DFT results

copper tantalum telluride (No. 215), W_Ta
functional: r2SCAN+rVV10 with HSE06 band edges
unpaired electrons (charge +1): 0.00
unpaired electrons (charge 0): 1
unpaired electrons (charge -1): 2

MgTe (F-43m), +0.8% biaxial strain in the (001) plane
functional: GGA-PBEsol
static permittivity: 8
measured: unstrained MgTe (β, wurtzite, P63mc): static permittivity = 6.1

lanthanum platinum silicide LaPtSi (No. 109)
functional: r²SCAN
shear modulus: 39 GPa
Young's modulus: 106 GPa

calcium cobalt iron fluoride CaCoFeF6 (No. 102)
functional: r2SCAN+U shifted to the HSE06 gap
onset of direct absorption at 1 per μm: 5.87 eV
theoretical onset above band gap: 2.20 eV
onset of direct absorption at 10 per μm: 6.64 eV
direct absorption at 589 nm: 0.00 per μm
efficiency of an ideal solar cell 0.5 μm thick by direct absorption: 0.0 %